- Ni2Co3O8 (space group #2): r²SCAN+U lattice vibrational free energy at 50 K 80 meV atom⁻¹, lattice vibrational free energy at 100 K 79 meV atom⁻¹, lattice vibrational free energy at 200 K 74 meV atom⁻¹, lattice vibrational free energy at 298 K 63 meV atom⁻¹, lattice vibrational free energy at 600 K -4 meV atom⁻¹, lattice vibrational free energy at 1000 K -148 meV atom⁻¹
- MnAs2O6 (space group #162): r²SCAN+U lattice vibrational free energy at 50 K 81 meV atom⁻¹, lattice vibrational free energy at 100 K 80 meV atom⁻¹, lattice vibrational free energy at 200 K 74 meV atom⁻¹, lattice vibrational free energy at 298 K 61 meV atom⁻¹, lattice vibrational free energy at 600 K -10 meV atom⁻¹, lattice vibrational free energy at 1000 K -157 meV atom⁻¹
- Ru5Si3 (space group #55): r2SCAN meta-GGA lattice vibrational free energy at 50 K 42 meV atom⁻¹, lattice vibrational free energy at 100 K 40 meV atom⁻¹, lattice vibrational free energy at 200 K 26 meV atom⁻¹, lattice vibrational free energy at 298 K 3 meV atom⁻¹, lattice vibrational free energy at 600 K -109 meV atom⁻¹, lattice vibrational free energy at 1000 K -317 meV atom⁻¹
- In2CrF6 (space group P-1): r²SCAN+U lattice vibrational free energy at 50 K 44 meV atom⁻¹, lattice vibrational free energy at 100 K 41 meV atom⁻¹, lattice vibrational free energy at 200 K 26 meV atom⁻¹, lattice vibrational free energy at 298 K 1 meV atom⁻¹, lattice vibrational free energy at 600 K -115 meV atom⁻¹, lattice vibrational free energy at 1000 K -326 meV atom⁻¹
- double perovskite Sm2MgIrO6: r2SCAN meta-GGA lattice vibrational free energy at 50 K 62 meV atom⁻¹, lattice vibrational free energy at 100 K 60 meV atom⁻¹, lattice vibrational free energy at 200 K 51 meV atom⁻¹, lattice vibrational free energy at 298 K 33 meV atom⁻¹, lattice vibrational free energy at 600 K -57 meV atom⁻¹, lattice vibrational free energy at 1000 K -232 meV atom⁻¹
- Ca2RuH6 (space group Fm-3m): r2SCAN meta-GGA lattice vibrational free energy at 50 K 145 meV atom⁻¹, lattice vibrational free energy at 100 K 144 meV atom⁻¹, lattice vibrational free energy at 200 K 138 meV atom⁻¹, lattice vibrational free energy at 298 K 128 meV atom⁻¹, lattice vibrational free energy at 600 K 73 meV atom⁻¹, lattice vibrational free energy at 1000 K -44 meV atom⁻¹
- KCo(HCO2)3 (space group C2/c): r²SCAN+U lattice vibrational free energy at 50 K 142 meV atom⁻¹, lattice vibrational free energy at 100 K 140 meV atom⁻¹, lattice vibrational free energy at 200 K 130 meV atom⁻¹, lattice vibrational free energy at 298 K 114 meV atom⁻¹, lattice vibrational free energy at 600 K 38 meV atom⁻¹, lattice vibrational free energy at 1000 K -107 meV atom⁻¹
- Cu2InAlSeS3 (space group #1): r2SCAN meta-GGA lattice vibrational free energy at 50 K 37 meV atom⁻¹, lattice vibrational free energy at 100 K 33 meV atom⁻¹, lattice vibrational free energy at 200 K 16 meV atom⁻¹, lattice vibrational free energy at 298 K -12 meV atom⁻¹, lattice vibrational free energy at 600 K -140 meV atom⁻¹, lattice vibrational free energy at 1000 K -367 meV atom⁻¹
- AgTeO3 (space group P21/m): r2SCAN meta-GGA lattice vibrational free energy at 50 K 56 meV atom⁻¹, lattice vibrational free energy at 100 K 52 meV atom⁻¹, lattice vibrational free energy at 200 K 37 meV atom⁻¹, lattice vibrational free energy at 298 K 13 meV atom⁻¹, lattice vibrational free energy at 600 K -97 meV atom⁻¹, lattice vibrational free energy at 1000 K -300 meV atom⁻¹
- BaLa2Cr2O7 (space group #139): r²SCAN+U lattice vibrational free energy at 50 K 58 meV atom⁻¹, lattice vibrational free energy at 100 K 56 meV atom⁻¹, lattice vibrational free energy at 200 K 46 meV atom⁻¹, lattice vibrational free energy at 298 K 27 meV atom⁻¹, lattice vibrational free energy at 600 K -67 meV atom⁻¹, lattice vibrational free energy at 1000 K -248 meV atom⁻¹
- BaPd5 (space group P6/mmm): r2SCAN meta-GGA lattice vibrational free energy at 50 K 21 meV atom⁻¹, lattice vibrational free energy at 100 K 15 meV atom⁻¹, lattice vibrational free energy at 200 K -12 meV atom⁻¹, lattice vibrational free energy at 298 K -50 meV atom⁻¹, lattice vibrational free energy at 600 K -210 meV atom⁻¹, lattice vibrational free energy at 1000 K -483 meV atom⁻¹
- Cu2ZnSiSe4 (space group Pmn21): r2SCAN meta-GGA lattice vibrational free energy at 50 K 31 meV atom⁻¹, lattice vibrational free energy at 100 K 27 meV atom⁻¹, lattice vibrational free energy at 200 K 7 meV atom⁻¹, lattice vibrational free energy at 298 K -24 meV atom⁻¹, lattice vibrational free energy at 600 K -162 meV atom⁻¹, lattice vibrational free energy at 1000 K -404 meV atom⁻¹
- VO2(M1) (space group #14): r²SCAN+U lattice vibrational free energy at 50 K 71 meV atom⁻¹, lattice vibrational free energy at 100 K 70 meV atom⁻¹, lattice vibrational free energy at 200 K 64 meV atom⁻¹, lattice vibrational free energy at 298 K 50 meV atom⁻¹, lattice vibrational free energy at 600 K -26 meV atom⁻¹, lattice vibrational free energy at 1000 K -182 meV atom⁻¹
- MgFeF4 (space group #65): r²SCAN+U lattice vibrational free energy at 50 K 53 meV atom⁻¹, lattice vibrational free energy at 100 K 52 meV atom⁻¹, lattice vibrational free energy at 200 K 42 meV atom⁻¹, lattice vibrational free energy at 298 K 23 meV atom⁻¹, lattice vibrational free energy at 600 K -72 meV atom⁻¹, lattice vibrational free energy at 1000 K -257 meV atom⁻¹
- BaPt(AsO4)2 (space group #12): r2SCAN meta-GGA lattice vibrational free energy at 50 K 73 meV atom⁻¹, lattice vibrational free energy at 100 K 70 meV atom⁻¹, lattice vibrational free energy at 200 K 60 meV atom⁻¹, lattice vibrational free energy at 298 K 42 meV atom⁻¹, lattice vibrational free energy at 600 K -48 meV atom⁻¹, lattice vibrational free energy at 1000 K -220 meV atom⁻¹
- BaCdP2O7 (space group P-1): r2SCAN meta-GGA lattice vibrational free energy at 50 K 84 meV atom⁻¹, lattice vibrational free energy at 100 K 82 meV atom⁻¹, lattice vibrational free energy at 200 K 71 meV atom⁻¹, lattice vibrational free energy at 298 K 54 meV atom⁻¹, lattice vibrational free energy at 600 K -32 meV atom⁻¹, lattice vibrational free energy at 1000 K -198 meV atom⁻¹
- CuPt-ordered In0.5Ga0.5P: r2SCAN meta-GGA lattice vibrational free energy at 50 K 41 meV atom⁻¹, lattice vibrational free energy at 100 K 38 meV atom⁻¹, lattice vibrational free energy at 200 K 22 meV atom⁻¹, lattice vibrational free energy at 298 K -3 meV atom⁻¹, lattice vibrational free energy at 600 K -122 meV atom⁻¹, lattice vibrational free energy at 1000 K -338 meV atom⁻¹
- RbSmSe2 (space group R-3m): r²SCAN+rVV10 lattice vibrational free energy at 50 K 20 meV atom⁻¹, lattice vibrational free energy at 100 K 13 meV atom⁻¹, lattice vibrational free energy at 200 K -14 meV atom⁻¹, lattice vibrational free energy at 298 K -53 meV atom⁻¹, lattice vibrational free energy at 600 K -216 meV atom⁻¹, lattice vibrational free energy at 1000 K -493 meV atom⁻¹
- ZnInF6 (space group #148): r2SCAN meta-GGA lattice vibrational free energy at 50 K 46 meV atom⁻¹, lattice vibrational free energy at 100 K 44 meV atom⁻¹, lattice vibrational free energy at 200 K 29 meV atom⁻¹, lattice vibrational free energy at 600 K -105 meV atom⁻¹, lattice vibrational free energy at 1000 K -310 meV atom⁻¹
- TlTbTe2 (space group #166): r²SCAN+rVV10 lattice vibrational free energy at 50 K 13 meV atom⁻¹, lattice vibrational free energy at 100 K 3 meV atom⁻¹, lattice vibrational free energy at 200 K -32 meV atom⁻¹, lattice vibrational free energy at 298 K -79 meV atom⁻¹, lattice vibrational free energy at 600 K -269 meV atom⁻¹, lattice vibrational free energy at 1000 K -580 meV atom⁻¹
- Cs2LuF5 (space group #12): r2SCAN meta-GGA lattice vibrational free energy at 50 K 32 meV atom⁻¹, lattice vibrational free energy at 100 K 26 meV atom⁻¹, lattice vibrational free energy at 200 K 3 meV atom⁻¹, lattice vibrational free energy at 298 K -31 meV atom⁻¹, lattice vibrational free energy at 600 K -177 meV atom⁻¹, lattice vibrational free energy at 1000 K -428 meV atom⁻¹
- Cu2SnS2 (space group #6): r2SCAN meta-GGA lattice vibrational free energy at 50 K 26 meV atom⁻¹, lattice vibrational free energy at 100 K 19 meV atom⁻¹, lattice vibrational free energy at 298 K -44 meV atom⁻¹, lattice vibrational free energy at 600 K -200 meV atom⁻¹, lattice vibrational free energy at 1000 K -467 meV atom⁻¹
- inverse trirutile Cr2WO6 (space group #136): r²SCAN+U lattice vibrational free energy at 50 K 77 meV atom⁻¹, lattice vibrational free energy at 100 K 76 meV atom⁻¹, lattice vibrational free energy at 200 K 70 meV atom⁻¹, lattice vibrational free energy at 298 K 58 meV atom⁻¹, lattice vibrational free energy at 600 K -14 meV atom⁻¹, lattice vibrational free energy at 1000 K -163 meV atom⁻¹
- alpha-MnAs: r2SCAN meta-GGA lattice vibrational free energy at 50 K 30 meV atom⁻¹, lattice vibrational free energy at 100 K 26 meV atom⁻¹, lattice vibrational free energy at 200 K 8 meV atom⁻¹, lattice vibrational free energy at 298 K -22 meV atom⁻¹, lattice vibrational free energy at 600 K -156 meV atom⁻¹, lattice vibrational free energy at 1000 K -394 meV atom⁻¹
- cubic Sc2O3 (space group Ia-3): r2SCAN meta-GGA lattice vibrational free energy at 50 K 70 meV atom⁻¹, lattice vibrational free energy at 100 K 70 meV atom⁻¹, lattice vibrational free energy at 200 K 64 meV atom⁻¹, lattice vibrational free energy at 298 K 52 meV atom⁻¹, lattice vibrational free energy at 600 K -22 meV atom⁻¹, lattice vibrational free energy at 1000 K -175 meV atom⁻¹
- Tb2SnS5 (space group Pbam): r2SCAN meta-GGA lattice vibrational free energy at 50 K 36 meV atom⁻¹, lattice vibrational free energy at 100 K 32 meV atom⁻¹, lattice vibrational free energy at 200 K 16 meV atom⁻¹, lattice vibrational free energy at 298 K -11 meV atom⁻¹, lattice vibrational free energy at 600 K -137 meV atom⁻¹, lattice vibrational free energy at 1000 K -361 meV atom⁻¹
- Cs2PO3F (space group #62): r2SCAN meta-GGA lattice vibrational free energy at 50 K 62 meV atom⁻¹, lattice vibrational free energy at 100 K 57 meV atom⁻¹, lattice vibrational free energy at 200 K 36 meV atom⁻¹, lattice vibrational free energy at 298 K 6 meV atom⁻¹, lattice vibrational free energy at 600 K -119 meV atom⁻¹, lattice vibrational free energy at 1000 K -340 meV atom⁻¹
- LaTaO4 (space group #13): r2SCAN meta-GGA lattice vibrational free energy at 50 K 63 meV atom⁻¹, lattice vibrational free energy at 100 K 61 meV atom⁻¹, lattice vibrational free energy at 200 K 51 meV atom⁻¹, lattice vibrational free energy at 298 K 33 meV atom⁻¹, lattice vibrational free energy at 600 K -59 meV atom⁻¹, lattice vibrational free energy at 1000 K -236 meV atom⁻¹
- Sr2N (space group #166): r²SCAN+rVV10 lattice vibrational free energy at 50 K 34 meV atom⁻¹, lattice vibrational free energy at 100 K 30 meV atom⁻¹, lattice vibrational free energy at 200 K 11 meV atom⁻¹, lattice vibrational free energy at 298 K -19 meV atom⁻¹, lattice vibrational free energy at 600 K -151 meV atom⁻¹, lattice vibrational free energy at 1000 K -386 meV atom⁻¹
- SrCu2GeS4 (space group #5): r2SCAN meta-GGA lattice vibrational free energy at 50 K 35 meV atom⁻¹, lattice vibrational free energy at 100 K 30 meV atom⁻¹, lattice vibrational free energy at 200 K 10 meV atom⁻¹, lattice vibrational free energy at 298 K -20 meV atom⁻¹, lattice vibrational free energy at 600 K -155 meV atom⁻¹, lattice vibrational free energy at 1000 K -392 meV atom⁻¹
- Cs2AgNbSe4 (space group #70): r²SCAN+rVV10 lattice vibrational free energy at 50 K 20 meV atom⁻¹, lattice vibrational free energy at 100 K 11 meV atom⁻¹, lattice vibrational free energy at 200 K -20 meV atom⁻¹, lattice vibrational free energy at 298 K -63 meV atom⁻¹, lattice vibrational free energy at 600 K -237 meV atom⁻¹, lattice vibrational free energy at 1000 K -528 meV atom⁻¹
- LaYS3 (space group Pnma): r²SCAN+rVV10 lattice vibrational free energy at 50 K 33 meV atom⁻¹, lattice vibrational free energy at 100 K 29 meV atom⁻¹, lattice vibrational free energy at 200 K 10 meV atom⁻¹, lattice vibrational free energy at 298 K -19 meV atom⁻¹, lattice vibrational free energy at 600 K -151 meV atom⁻¹, lattice vibrational free energy at 1000 K -386 meV atom⁻¹